DFT results

- Bi2NiUO8 [Cmmm]: r2SCAN+U formation energy -1.77 eV per atom
- SnMgSe2 [P63mc]: HSE06 calculated band gap 1.47 eV
- Mg6GaGe2 [Immm], (011) face, Mg-terminated, with Ge, Mg, Mg and Ga beneath: r²SCAN work function 4.10 eV
- Mn2HfSe6 [C2/m], calculated at 600 K: r2SCAN+rVV10 lattice thermal conductivity 3.2 W/(m K), isotopically pure lattice thermal conductivity 3.2 W/(m K), lattice thermal conductivity in 100 nm grains 2.3 W/(m K), lattice thermal diffusivity 1.8 mm²/s, isochoric heat capacity 1.81 MJ/(m³ K), heat capacity weighted anharmonic linewidth percent of frequency 2.4
- Ce3PN5 [I4/mcm]: r²SCAN mean Bader charge (Ce) 1.98 e, mean Bader charge (P) 3.48 e, mean Bader charge (N) -1.88 e
- Y3Pt2AuZn3 [P31m], Mn replacing Pt, 1 in every 6 substituted: r2SCAN+rVV10 density of states within about 0.4 eV of the Fermi level 0.634 states/eV per atom, spin polarisation near the Fermi level -2.71 %, net spin moment of the cell 3.096 μB, largest spin moment on one atom 3.911 μB
- AlB2P2As [I-4m2], +1.5% (100) biaxial strain: revM11 calculated band gap 5.64 eV
- K2MnBr5 [I4mm]: r2SCAN+U+rVV10 electron mass (in the ab plane) 1.1 m_e, electron mass (along c) 21 m_e
- BaYInO4 [P21/c], at 300 K: r²SCAN lattice thermal conductivity (a) 3.6 W/(m K), lattice thermal conductivity (b) 3.5 W/(m K), lattice thermal conductivity (c) 3.6 W/(m K)
- K2PaTe3 [C2/m]: r2SCAN+rVV10 electron mass (at 3° from a) 16 m_e, electron mass (along b) 18 m_e, electron mass (at 3° from the normal to the ab plane) 37 m_e
- AgCdAsO4 [I-4]: PBEsol+D3 (remark: doubtful: it includes the strain energy of another functional's geometry) formation energy -0.88 eV per atom
- Ba2OSe [Pnma]: r2SCAN+rVV10 formation energy -2.47 eV per atom